Calculated properties

r²SCAN+rVV10 run on CdSnxSi1−xAs2 (x = 0.75) in #122, random substitutional alloy finished: mixing enthalpy ΔH_mix = 7.5 meV/atom, interaction parameter Ω = 0.161 eV per shared site, volumetric mass density = 5.54 g cm⁻³, relative volume of mixing ΔV_mix/V_Vegard = -0.1 %
HSE06 hybrid DFT run on SrPt3Al2 in P6/mmm finished: lowest q = 0 optical phonon frequency ν_opt (minus sign if imaginary) = 48.56 1/cm
r2SCAN meta-GGA run on MoSi2-type PdTi2 in #139 finished: density of states N(E) averaged over approximately EF ± 0.2 eV = 0.590 states/eV per atom, Fermi-surface average of vF = 4.500 10⁵ m/s, isotropic shear modulus μ (Hill approximation) = 65.46 GPa, polycrystalline Young's modulus (Hill) = 171.8 GPa, C11 = 239.3 GPa, C12 = 102.8 GPa
r2SCAN meta-GGA run on WGdBaKO6 in #216 finished: average spin moment per Gd atom including induced moments = 7 μ_B
r2SCAN meta-GGA run on In2CuAu7Sb2 in #12, neutral Au_In center, 24-atom host supercell, chemical potentials taken from the elemental phases finished: defect formation energy = 1.01 eV
r²SCAN+rVV10 run on La(001)/YSi(010) (remark: this method failed its lab check) finished: work of separation W_sep = 1.66 J/m^2, adhesion energy Wad (capped at twice the metal's surface energy) = 1.66 J/m^2, wetting angle θ = 12 deg
r²SCAN+D3(BJ) run on Ga4As3P in #215 finished: atomic volume = 22.0 Å³/atom
HSE06 hybrid DFT run on Sr3Ge2B6O16 in #2, Li_Sr center, Wyckoff position 1a (0, 0, 0) (remark: further charges may be stable) finished: (0/-) charge transition level above the VBM = 1.03 eV, (0/-) charge transition level below the CBM = 5.58 eV
r²SCAN+U+rVV10 run on VInRbCl6 in #163 finished: total magnetic moment per atom = 0.00 Bohr magnetons per atom
r²SCAN+rVV10 run on Pt(111) deposited on InGaO3(0001) (remark: this method failed a lab check: work of separation) finished: work of separation W_sep = 1.11 J/m^2
r2SCAN meta-GGA run on ZnKP in #194, calculated at 300 K finished: median velocity of phonons carrying heat along the worst-conducting direction = 1.2 km/s, median phonon scattering time for heat-carrying modes in the direction of poorest heat conduction = 8.6 ps
r²SCAN with HSE06 band edges run on CaGeO3 wollastonite in P-1, Ge on Ca's site, site 2i at 0.26 0.43 0.71 (remark: further charges may be stable) finished: emission bandwidth at 300 K for hole capture by a center of charge +1 = 0.78 eV
r²SCAN+U run on Ag6NiF12 in R-3 finished: enthalpy of formation = -1.45 eV/atom
r2SCAN meta-GGA run on RhSrGe3 in #107 finished: modulus of rigidity = 41 GPa, modulus of elasticity = 106 GPa
r2SCAN meta-GGA run on CuLi8N3 in #12 finished: number of 3d electrons per copper atom in filled states = 9.5, normalized first moment of the occupied Cu 3d projected density of states about the VBM = -2.53 eV, number of 2p electrons per nitrogen atom in filled states = 4.9, normalized first moment of the occupied N 2p projected density of states about the VBM = -2.01 eV
r²SCAN+rVV10 run on Cs3S2H(010) in #14 finished: surface energy σ = 0.23 J/m^2